| formula | space group | case | method | lowest Γ-point phonon frequency excluding acoustic modes (imaginary reported as negative) [cm-1] |
|---|---|---|---|---|
| PdPtSe4 | P2_1/c | +1.5% biaxial strain in the (001) plane | rVV10 | 20.43 |